Simulation summary

We ran r2SCAN+rVV10 on PtSnS4 in P2/c, #13 and found that its bulk modulus is 39 GPa.